## Mg2InC (P4/mmm)
DFT (r2SCAN) results
magnetic moment: 0.00 μB/formula unit

## TiCuAs (P-62m)
DFT (r2SCAN) results
magnetic moment: 0.00 μB/formula unit

## Th$_3$NiSi$_2$ (thorium nickel silicide) (Pnma)
DFT (r2SCAN) results
magnetic moment: 0.00 μB/formula unit

## Zr$_3$Nb$_7$C$_3$ (zirconium niobium carbide) (P4/mmm)
DFT (r2SCAN) results
magnetic moment: 0.00 μB/formula unit

## AgSi$_2$As$_3$ (Imm2)
HSE06+D3 results
magnetic moment: 0.00 μB/formula unit

## Mn2Pd7Cu2 (Imm2)
DFT (r2SCAN) results
magnetic moment: 0.00 μB/formula unit

## Co$_5$Ni intermetallic (P4/mmm)
optB88-vdW results
magnetic moment: 8.71 μB/formula unit

## Al$_2$O$_2$ClF (P2$_1$/m)
r2SCAN+rVV10 results
magnetic moment: 0.00 μB/formula unit

## LaMoO$_4$ (lanthanum molybdenum oxide) (C2/c)
r2SCAN+U results
magnetic moment: 0.00 μB/formula unit

## FeO (iron oxide) (C2/m)
r2SCAN+U results
magnetic moment: 0.00 μB/formula unit

## Co$_4$Ni intermetallic (Immm)
DFT (r2SCAN) results
magnetic moment: 8.10 μB/formula unit

## orthorhombic AuLi3Te2 (Ibam, no. 72)
DFT (r2SCAN) results
magnetic moment: 0.00 μB/formula unit

## Ag$_2$ZnSiTe$_2$S$_2$ (C2)
hybrid DFT (HSE06) results
magnetic moment: 0.00 μB/formula unit

## CuMg$_3$O$_4$ (copper magnesium oxide) (I4$_1$/acd)
r2SCAN+U+rVV10 results
remark: the magnetic order is undecided
magnetic moment: 0.00 μB/formula unit

## Bi$_2$TiO$_4$Cl$_2$ (I4/mmm)
HSE06+D3 results
magnetic moment: 0.00 μB/formula unit

## L12 Pt3Fe (Pm-3m)
optB86b-vdW results
remark: not the ground state
magnetic moment: 4.30 μB/formula unit